## K2Pd2Tl (space group R-3m)
r2SCAN+rVV10 results
formation energy relative to the convex hull: 26 meV/atom
cohesive energy per atom: 2.76 eV per atom
D(EF): 0.46 per eV per atom
bare linear specific-heat coefficient γb: 5.35 mJ/(mol K²)
density: 4.38 g cm⁻³
heat of formation with spin-orbit effects included: -0.151 eV per atom